Simulation summary

compound  space group  functional  result
triclinic MnVO(PO$_{4}$)  P$\bar{1}$, #2  r2SCAN+U  bulk modulus B$_{0}$ 90 GPa
RbK2CmV2O8  P-3m1  r²SCAN  electric field gradient V$_{zz}$ at Rb -2.96 ×10²¹ V/m²; EFG asymmetry parameter η at the Rb site 0.00; Rb NQCC (absolute value) 9.57 MHz; highest nuclear quadrupole resonance frequency of rubidium 4.78 MHz; electric field gradient V$_{zz}$ at K -0.85 ×10²¹ V/m²; EFG asymmetry parameter η at the K site 0.00